{"formula": "Bi5Hg2Li3Na2", "sg": "I4mm, No. 107", "xc": "r2SCAN+rVV10", "unit-cell volume [Å³]": 603.6, "number of formula units Z": 2}
{"formula": "BiSAt", "sg": "P21/m, No. 11", "xc": "BEEF-vdW", "unit-cell volume (6 atoms) [Å³]": 244.6}
{"formula": "ReTaSi", "sg": "P-62m, No. 189", "xc": "r2SCAN", "unit-cell volume [Å³]": 132.7, "number of atoms in the cell": 9}
{"formula": "NaPrSe2", "sg": "R-3m", "xc": "r2SCAN", "unit-cell volume (hexagonal axes) [Å³]": 330.4, "number of formula units Z": 3}
{"formula": "Al4Ga2P3Sb3", "sg": "P-4m2, No. 115", "xc": "r2SCAN", "unit-cell volume [Å³]": 294.6, "number of atoms in the cell": 12, "volume per atom [Å³]": 24.55}
{"formula": "Ni2PdPtSi2", "sg": "P4mm, No. 99", "xc": "OFR2", "unit-cell volume [Å³]": 75.10, "number of atoms in the cell": 6}
{"formula": "PbGeSSe", "sg": "Pmm2, No. 25", "xc": "WC", "unit-cell volume [Å³]": 103.0, "number of formula units Z": 1, "volume per atom [Å³]": 25.75}
{"formula": "ZnGe2O5", "sg": "C2/c, No. 15", "xc": "HSE06", "unit-cell volume [Å³]": 362.3, "number of atoms in the cell": 32}